{"compound": "amorphous Si59Y41 oxynitride with 29% N", "method": "a learned potential", "density [g/cm³]": 3.837, "number density [atoms/nm³]": 76.861, "mean coordination of the cations": 5.075}
{"compound": "PtCuO2", "space_group": "I4_122", "method": "r2SCAN+U", "energy of formation [eV/atom]": -0.73}
{"compound": "Al4CuAg2Ni", "space_group": "P3m1", "method": "PET-OMat-S (machine-learned potential)", "bulk modulus [GPa]": 108}
{"compound": "CsDySiS4", "space_group": "P212121", "observed": "CsDySiS4 (orthorhombic): density 4.012 g/cm³ (X-ray density)", "method": "r2SCAN+rVV10", "shear modulus [GPa]": 15.3, "Young's modulus [GPa]": 39.0, "Poisson ratio": 0.27, "density [g/cm³]": 4.07, "hydrostatic bulk modulus [GPa]": 28.3, "universal anisotropy index": 1.3}
{"compound": "Ti4AuC2Sb", "space_group": "P-6m2", "method": "PBEsol", "lowest optical phonon at the zone centre (negative if imaginary) [cm⁻¹]": 62.29, "resistivity from phonons at 300 K (in the basal plane) [μΩ cm]": 31.47, "resistivity from phonons at 300 K (along c) [μΩ cm]": 49.23, "electron-phonon coupling constant λ": 0.491, "electrons' mean free path at 300 K [nm]": 4.923}
{"compound": "NiTbB4", "space_group": "I4/mmm", "method": "r²SCAN", "mean Bader basin volume (Tb) [Å³]": 14.4, "mean Bader basin volume (Ni) [Å³]": 11.3, "mean Bader basin volume (B) [Å³]": 8.6}
{"compound": "PuIn2Ba3O9", "space_group": "P-3m1", "method": "r²SCAN", "sizes of spin moments (with spin-orbit coupling, Pu) [μB]": 1.86}
{"compound": "Ti4CP2N", "space_group": "P-3m1", "method": "r²SCAN", "mean Bader charge (Ti) [e]": 1.63, "mean Bader charge (C) [e]": -1.97, "mean Bader charge (P) [e]": -1.36, "mean Bader charge (N) [e]": -1.86}
{"compound": "rubidium calcium chloride(100) slab", "space_group": "P4/mbm", "system": "7.4 Å film", "method": "WC", "computed band gap [eV]": 5.38}
{"compound": "mullite-type Fe4Bi2O9", "system": "on the r2SCAN+U structure", "observed": "Fe4Bi2O9 (Pbam): smallest direct gap 2.8 eV (film, optical)", "method": "LC-ωPBE", "computed least direct gap [eV]": 8.88}
{"compound": "AuGeSe3", "space_group": "C2/m", "method": "r2SCAN+rVV10", "interband ε2 (3 eV)": 8.1, "interband ε2 (5 eV)": 10}
{"compound": "CoNbTi", "space_group": "Cmcm", "method": "r²SCAN", "interband ε2 (3 eV)": 19, "interband ε2 (5 eV)": 12}
{"compound": "SnCoIrSc", "space_group": "F-43m", "method": "PBEsol", "elastic Debye temperature [K]": 341.3}
{"compound": "Ca2BN2", "space_group": "I4/mmm", "method": "r²SCAN", "nearest neighbours (B–N) [Å]": 1.35, "nearest neighbours (Ca–N) [Å]": 2.45}
{"compound": "Ag8ZnGa2", "space_group": "C2/m", "method": "r²SCAN", "electrons per atom (filled shells, Ga 4p)": 2.6, "band centre from the Fermi level (filled shells, Ga 4p) [eV]": -3.51}
{"compound": "C20H24Cl4N6Zn2", "space_group": "P-1", "method": "r2SCAN+rVV10", "energy of formation [eV/atom]": -0.20}
{"compound": "Rb2SbClF6", "space_group": "C2/m", "method": "r²SCAN", "computed least direct gap [eV]": 2.98, "computed band gap with spin-orbit coupling [eV]": 2.98}
{"compound": "sodium germanide", "space_group": "C2/c", "method": "HSE06", "computed band gap [eV]": 1.15}
{"compound": "Ir2NiLa4", "space_group": "C2/m", "method": "r²SCAN", "unscreened plasma energy of free electrons [eV]": 3.24, "least unscreened plasma energy over polarisations [eV]": 2.97, "lowest plasmon [eV]": 10.93, "plasmonic quality −ε1/ε2 at 633 nm": 0.02, "sunlight absorbed by an opaque piece [%]": 47, "daylight through a 10 nm film [%]": 33}
{"compound": "WAl3Sc3O12", "space_group": "R3", "method": "CHGNet 0.3.0+D3(BJ) (machine-learned potential)", "elastic constant C11 [GPa]": 193.2, "elastic constant C12 [GPa]": 141.2, "elastic constant C13 [GPa]": 139.6, "elastic constant C33 [GPa]": 305.4, "elastic constant C44 [GPa]": 54.69}
{"compound": "WTi2B6", "space_group": "P6/mmm", "method": "r²SCAN", "resistivity times mean free path along worst axis [×10⁻¹⁶ Ω m²]": 9.57}
{"compound": "MnLi3Na3I8", "space_group": "R-3m", "method": "r2SCAN+U+rVV10", "hole mass (in the ab plane) [m_e]": 1.4, "hole mass (along c) [m_e]": 2.4}
{"compound": "PtCu", "space_group": "P4/mmm", "method": "LDA", "lowest optical phonon at the zone centre (negative if imaginary) [cm⁻¹]": 174.2}
{"compound": "TiIBr2", "space_group": "Amm2", "method": "r2SCAN+U+rVV10 shifted to the HSE06 gap", "computed onset above band gap [eV]": 0.03, "onset of direct absorption at 10 per μm [eV]": 2.92, "direct absorption at 589 nm [per μm]": 0.00, "efficiency of an ideal solar cell 0.5 μm thick by direct absorption [%]": 13.1}